compound & symmetry & functional & result \\
\hline
Th2Co2Au & Cmmm & DFT (r2SCAN) & interband contribution to ε2 at 0.5 eV 72; interband contribution to ε2 at 0.75 eV 49; interband contribution to ε2 at 1 eV 37; interband contribution to ε2 at 1.25 eV 32; interband contribution to ε2 at 1.5 eV 30; interband contribution to ε2 at 2 eV 27 \\
Sc4Hf3TiN8 & R-3m & DFT (r2SCAN) & interband contribution to ε2 at 3 eV 2.4; interband contribution to ε2 at 5 eV 6.0 \\
Sr₂Pd₆InSb & No. 12 & DFT (r2SCAN) & interband contribution to ε2 at 0.5 eV 43; interband contribution to ε2 at 0.75 eV 36; interband contribution to ε2 at 1 eV 29; interband contribution to ε2 at 1.25 eV 19; interband contribution to ε2 at 1.5 eV 20; interband contribution to ε2 at 2 eV 18 \\
cubic Laves phase CaIr₂ & - & DFT (r2SCAN) & interband contribution to ε2 at 3 eV 14; interband contribution to ε2 at 5 eV 5.4 \\
Ca₃YAl₈ & No. 160 & DFT (r2SCAN) & interband contribution to ε2 at 3 eV 12; interband contribution to ε2 at 5 eV 5.2 \\
Zn₃InGa₂ & No. 12 & DFT (r2SCAN) & interband contribution to ε2 at 3 eV 9.3; interband contribution to ε2 at 5 eV 1.8 \\
BaRh₃ & No. 166 & DFT (r2SCAN) & interband contribution to ε2 at 3 eV 13; interband contribution to ε2 at 5 eV 6.8 \\
TiCoNiSn & No. 216 & DFT (r2SCAN) & interband contribution to ε2 at 0.5 eV 43; interband contribution to ε2 at 0.75 eV 63; interband contribution to ε2 at 1 eV 34; interband contribution to ε2 at 1.25 eV 24; interband contribution to ε2 at 1.5 eV 20; interband contribution to ε2 at 2 eV 13 \\